{"formula": "GaAl7P2As6", "sg": "Pm", "xc": "GFN1-xTB (tight binding)", "unit-cell volume [Å³]": 348.0, "number of formula units Z": 1}